| compound | method | remark | index of refraction (n) for 1550 nm light |
|---|---|---|---|
| amorphous silicon-antimony-selenium (11 at.% Si, 13 at.% Sb and 76 at.% Se) | r2SCAN with HSE06's shift | a learned potential made the glass | 2.732 |
| amorphous germanium-antimony-selenium (34 at.% Ge, 12 at.% Sb and 54 at.% Se) | r2SCAN with HSE06's shift | a learned potential made the glass | 3.232 |
| amorphous germanium-antimony-tellurium (34 at.% Ge, 28 at.% Sb and 38 at.% Te) | r2SCAN with HSE06's shift | a learned potential made the glass | 5.308 |
| amorphous germanium-tellurium-selenium (37 at.% Ge, 17 at.% Te and 46 at.% Se) | r2SCAN with HSE06's shift | a learned potential made the glass | 3.147 |